Simulation summary

MACE-MPA-0 (machine-learned potential) gives Nb1 Ru2 V1 (No. 123) a cell volume V of 59.92 Å³ and a number of formula units Z of 1.

r2SCAN gives β-Ti6Sn5 a conventional cell volume (22 atoms) of 423.7 Å³.

PBEsol predicts that SrCaHf2O6 (P4/mmm) has a conventional cell volume of 136.8 Å³, a number of formula units Z of 1 and a volume per atom of 13.68 Å³.

r2SCAN predicts that C3 Ge7 Si4 (No. 160) has a conventional cell volume (hexagonal axes) of 722.4 Å³ and a number of atoms in the cell of 42.

r2SCAN gives Ca2 Cl2 O2 (No. 12) a unit-cell volume of 239.2 Å³ and a number of atoms in the cell of 12.

rigid-ion Morse (force field) gives LiNbO3-type magnesium titanium trioxide (No. 161) a unit cell volume (hexagonal axes) of 308.6 Å³ and a number of atoms in the cell of 30.

r2SCAN predicts that perovskite potassium magnesium hydride has a cell volume (5 atoms) of 63.65 Å³.

PET-MAD-S 1.6 (machine-learned potential) predicts that Al1 C1 Ta1 Zr1 (No. 187) has a cell volume V (8 atoms) of 125.5 Å³.